Computed values

Calculations on 4H diamond (C) (P6_3/mmc) with DFT (r2SCAN) yield a unit cell volume of 45.28 Å³, a number of atoms in the cell of 8 and a volume per atom of 5.661 Å³. Calculations on orthorhombic W2Na2O7 (Cmc2_1) with r2SCANh yield a volume of the conventional unit cell of 548.7 Å³ and a number of formula units Z of 4. With DFT-PBE, we obtain for cubic CdSe (F-43m) a unit cell volume of 238.5 Å³ and a number of formula units Z of 4. With vdW-DF3-opt2, we obtain for monoclinic Ga2Ag2SeSTe2 (C2) a unit cell volume of 423.1 Å³ and a number of formula units Z of 2. With WC, we obtain for cubic perovskite SnPbO3 a unit cell volume of 69.14 Å³, a number of atoms in the cell of 5 and a volume per atom of 13.83 Å³. Calculations on BeLi2SiTe4 (I-42m) with DFT (r2SCAN) yield a volume of the unit cell of 435.2 Å³, a number of atoms in the cell of 16 and a volume per atom of 27.20 Å³. With DFT (r2SCAN), we obtain for InGa4P4Sb (Cm) a unit-cell volume (20 atoms) of 456.6 Å³. Calculations on hexagonal InAu2 (P6_3/mmc) with DFT (r2SCAN) yield a unit cell volume of 114.5 Å³ and a number of formula units Z of 2. With optPBE-vdW, we obtain for monoclinic In3Y2LaSe6 (C2/m) a volume of the conventional unit cell (24 atoms) of 730.0 Å³. With DFT-PBEsol, we obtain for orthorhombic In5P3As2 (Imm2) a unit cell volume (20 atoms) of 529.9 Å³. Calculations on orthorhombic Ag2PtSe (Cmcm) with DFT (r2SCAN) yield a cell volume V (16 atoms) of 300.6 Å³ and a volume per atom of 18.79 Å³. With PET-OMat-S (machine-learned potential), we obtain for tetragonal Al2ScN3 (I-4m2) a unit cell volume of 142.9 Å³ and a number of atoms in the cell of 12. Calculations on monoclinic Be2Br3Cl (Cm) with r2SCAN+rVV10 yield a volume of the unit cell (12 atoms) of 303.1 Å³ and a volume per atom of 25.26 Å³. Calculations on monoclinic NbMnLa2O6 (P2_1/c) with DFT (r2SCAN) yield a cell volume (Z = 2) of 265.6 Å³. Calculations on orthorhombic Nb2CN (Pmmn) with DFT (LDA) yield a volume of the conventional unit cell of 85.03 Å³ and a number of formula units Z of 2. With DFT (r2SCAN), we obtain for rhombohedral SnTiMg2O6 (R-3) a volume of the unit cell (hexagonal axes, Z = 6) of 645.6 Å³. With rev-vdW-DF2, we obtain for tetragonal CuCaSi3 (I4mm) a unit cell volume (Z = 2) of 169.7 Å³. Calculations on rhombohedral Al2Zn3S6 (R3) with r2SCAN+rVV10 yield a conventional cell volume (hexagonal axes, 33 atoms) of 672.5 Å³. With MACE-MPA-0 (machine-learned potential), we obtain for rhombohedral WHfCGe (R3m) a volume of the unit cell (hexagonal axes) of 174.7 Å³ and a number of formula units Z of 3. Calculations on PbMo6S8 Chevrel phase with GFN1-xTB (tight binding) yield a unit cell volume (hexagonal axes) of 892.7 Å³, a number of atoms in the cell of 45 and a volume per atom of 19.84 Å³. Calculations on cubic RhCa8 (Fm-3m) with hybrid DFT (HSE06) yield a unit-cell volume (Z = 4) of 1434 Å³. Calculations on BiAl(BO3)2 (C2) with DFT (r2SCAN) yield a unit cell volume of 269.6 Å³ and a number of formula units Z of 2. With DFT-PBEsol, we obtain for tetragonal Ge2SSe (P4/mmm) a unit cell volume of 81.02 Å³ and a number of formula units Z of 1. Calculations on orthorhombic FeZrSi2 (Cmce) with DFT (r2SCAN) yield a cell volume V (Z = 24) of 1379 Å³.